When NaCoH₂BP₂O₉ (No. 14) is calculated with r2SCAN+U, the shear modulus is 33.3 GPa, the Young's modulus is 85.2 GPa, the Poisson ratio is 0.28, the density is 2.94 g/cm³, the hydrostatic bulk modulus is 61.5 GPa and the universal anisotropy index is 0.62. Measurements on NaCoH2BP2O9 (monoclinic) find a density of 2.905 g/cm³ (calculated from X-ray cell).

We ran r2SCAN+rVV10 on CrTeBr (P3m1) and found that its shear modulus is 15.3 GPa, its Young's modulus is 38.4 GPa, its Poisson ratio is 0.26, its density is 5.40 g/cm³, its hydrostatic bulk modulus is 22.2 GPa and its universal anisotropy index is 3.7.

We ran r2SCAN on Sr₂RhPd₃Ga₄ (No. 115) and found that its shear modulus is 29.1 GPa, its Young's modulus is 79.0 GPa, its Poisson ratio is 0.36, its density is 7.43 g/cm³, its hydrostatic bulk modulus is 91.9 GPa and its universal anisotropy index is 0.38.

We ran r2SCAN on AlTi2V2S8 (Imm2) and found that its shear modulus is 40.7 GPa, its Young's modulus is 102 GPa, its Poisson ratio is 0.26, its density is 3.27 g/cm³, its hydrostatic bulk modulus is 71.0 GPa and its universal anisotropy index is 0.17.

When SrMgSbF (No. 129) is calculated with r2SCAN, the shear modulus is 26.8 GPa, the Young's modulus is 67.3 GPa, the Poisson ratio is 0.26, the density is 4.45 g/cm³, the hydrostatic bulk modulus is 45.4 GPa and the universal anisotropy index is 0.40.

We ran r2SCAN on Y₈GaSe₄S₃ (No. 166) and found that its shear modulus is 50.9 GPa, its Young's modulus is 126 GPa, its Poisson ratio is 0.24, its density is 5.33 g/cm³, its hydrostatic bulk modulus is 81.7 GPa and its universal anisotropy index is 0.99.

We ran r2SCAN on Mg₂RhPt (No. 225) and found that its shear modulus is 68.8 GPa, its Young's modulus is 176 GPa, its Poisson ratio is 0.28, its density is 9.61 g/cm³, its hydrostatic bulk modulus is 135 GPa and its universal anisotropy index is 0.41.

We ran r2SCAN on Ca₃Pt₈Ag (No. 160) and found that its shear modulus is 67.9 GPa, its Young's modulus is 178 GPa, its Poisson ratio is 0.31, its density is 13.6 g/cm³, its hydrostatic bulk modulus is 155 GPa and its universal anisotropy index is 0.27.

When SrCa₇Mn₇TiO₂₃ (No. 1) is calculated with r2SCAN+U, the shear modulus is 85.0 GPa, the Young's modulus is 218 GPa, the Poisson ratio is 0.28, the density is 4.53 g/cm³, the hydrostatic bulk modulus is 168 GPa and the universal anisotropy index is 0.11.

We ran r2SCAN on B1 indium arsenide and found that its shear modulus is 33 GPa and its Young's modulus is 86 GPa. As measured, InAs (F-43m) has a shear modulus of 28 GPa and a Young's modulus of 74 GPa.

When LaCuSiN (P4/nmm) is calculated with r2SCAN, the shear modulus is 74.5 GPa, the Young's modulus is 188 GPa, the Poisson ratio is 0.26, the density is 6.43 g/cm³, the hydrostatic bulk modulus is 129 GPa and the universal anisotropy index is 0.14.

When LaMg₂Zn₂Sn₂ (No. 166) is calculated with r2SCAN, the shear modulus is 29.6 GPa, the Young's modulus is 75.6 GPa, the Poisson ratio is 0.28, the density is 5.76 g/cm³, the hydrostatic bulk modulus is 56.1 GPa and the universal anisotropy index is 2.3.

We ran r2SCAN on Ti₇Fe₁₇Si₈ (No. 225) and found that its shear modulus is 161 GPa and its Young's modulus is 397 GPa.

When Ba₂Mg₃GaGe₄ (No. 115) is calculated with r2SCAN, the shear modulus is 26.9 GPa, the Young's modulus is 68.1 GPa, the Poisson ratio is 0.27, the density is 4.85 g/cm³ and the hydrostatic bulk modulus is 49.0 GPa.

When ErNiO3 (P21/c) is calculated with r2SCAN+U, the shear modulus is 92.0 GPa, the Young's modulus is 239 GPa, the Poisson ratio is 0.30, the density is 8.77 g/cm³, the hydrostatic bulk modulus is 200 GPa and the universal anisotropy index is 0.19.

We ran r2SCAN+rVV10 on Cu3FeS8 (R-3) and found that its shear modulus is 60 GPa and its Young's modulus is 152 GPa.

When In₃GaS₄ (No. 160) is calculated with r2SCAN+rVV10, the shear modulus is 18 GPa and the Young's modulus is 46 GPa.

We ran r2SCAN on V4CrRu (Cmmm) and found that its shear modulus is 109 GPa, its Young's modulus is 284 GPa, its Poisson ratio is 0.30, its density is 7.68 g/cm³, its hydrostatic bulk modulus is 238 GPa and its universal anisotropy index is 0.31.

We ran r2SCAN on Y₄NiMnCr₂O₁₂ (No. 2) and found that its shear modulus is 99 GPa and its Young's modulus is 255 GPa.

When Heusler Co₂ZrAl is calculated with r2SCAN, the shear modulus is 98.4 GPa, the Young's modulus is 242 GPa, the Poisson ratio is 0.23, the density is 6.98 g/cm³, the hydrostatic bulk modulus is 150 GPa and the universal anisotropy index is 0.04.

When Ga₃SbSeS₂ (No. 8) is calculated with r2SCAN+rVV10, the shear modulus is 28 GPa and the Young's modulus is 72 GPa.

When HfRh₄ (No. 87) is calculated with r2SCAN, the shear modulus is 110 GPa, the Young's modulus is 286 GPa, the Poisson ratio is 0.30, the density is 13.2 g/cm³, the hydrostatic bulk modulus is 239 GPa and the universal anisotropy index is 0.51.

When FeCuSb₄ (No. 10) is calculated with r2SCAN, the shear modulus is 29.9 GPa, the Young's modulus is 78.0 GPa, the Poisson ratio is 0.31, the density is 7.55 g/cm³, the hydrostatic bulk modulus is 62.7 GPa and the universal anisotropy index is 4.8.

We ran r2SCAN on LaSnB₁₂ (No. 225) and found that its shear modulus is 107 GPa, its Young's modulus is 264 GPa, its Poisson ratio is 0.24, its density is 4.43 g/cm³, its hydrostatic bulk modulus is 168 GPa and its universal anisotropy index is 1.7.